Mg/InP(001) interface; DFT-r2SCAN; γ$_{int}$: -0.361 J/m²
RuIr$_{3}$O$_{8}$ [Immm]; DFT-r2SCAN; volume per atom: 11 Å3/atom
Sr$_{3}$Zn$_{3}$In [Cmcm]; DFT-r2SCAN; Bader volume averaged over Sr sites: 22.8 Å³; Bader volume averaged over Zn sites: 30.5 Å³; Bader volume averaged over In sites: 39.4 Å³
Mo$_{2}$Sb$_{2}$O$_{11}$ [R-3m]; r2SCAN+rVV10; Bader volume averaged over Mo sites: 10.9 Å³; Bader volume averaged over Sb sites: 8.4 Å³; Bader volume averaged over O sites: 16.6 Å³
CuFeCm$_{2}$O$_{6}$ [P2$_{1}$/c]; r2SCAN+U; electron effective mass: 2.10 m_0
LiInO$_{2}$ [R-3m]; DFT-PBEsol; ρ: 4.728 g/cm³; average nearest-neighbor distance ⟨d$_{NN}$⟩: 1.881 Å; cell length a: 3.287 Å; c lattice constant: 17.31 Å; ⟨d$_{NN}$⟩ (Li site, 2-fold coordination): 1.774 Å
KCuTe [P63/mmc]; r2SCAN+rVV10; root-mean-square displacement of K along one axis at 298 K: 0.136 Å; root-mean-square displacement of Cu along one axis at 298 K: 0.121 Å; root-mean-square displacement of Te along one axis at 298 K: 0.110 Å
SrMg9Ga3 [C2/m]; DFT-r2SCAN; number of electrons per f.u. not assigned to any atom: 0.80
LaPdAl11 [C2/m]; DFT-r2SCAN; bulk elastic modulus: 90 GPa
KTlZrBr$_{6}$ [P-31c]; r2SCAN+rVV10; volume per atom: 36 Å3/atom
Pt$_{5}$HgP [P4/mmm]; DFT-r2SCAN; average Bader charge of Pt: -0.15 e; average Bader charge of Hg: 0.37 e; average Bader charge of P: 0.38 e
NbVO$_{5}$ [P4/n], without spin polarization; r2SCAN+rVV10; theoretical E$_{g}$: 2.1 eV
BaHgF$_{6}$ [R-3m]; DFT-r2SCAN; volume per atom: 16 Å3/atom
ordered Mg$_{2}$Sn$_{0.5}$Si$_{0.5}$ [P4/mmm]; DFT-r2SCAN; energy above the ground-state hull: 20 meV/atom; E$_{coh}$ per atom: 2.67 eV atom⁻¹; ρ: 2.88 g/cm³; formation energy with SOC: -0.213 eV atom⁻¹
Na2UF8 [I4/mmm]; DFT-r2SCAN; theoretical E$_{g}$: 3.2 eV
MgI$_{2}$/PbI$_{2}$ heterobilayer; r2SCAN+rVV10; adhesion energy: 8.32 meV/Å²; d$_{interlayer}$: 3.82 Å